First-principles data

- Na3Ca2EuBiSb2 (space group Amm2): r2SCAN+rVV10 fully spin-polarised energy range at the top of the valence band 0.65 eV, spin splitting between the conduction band edges 0.25 eV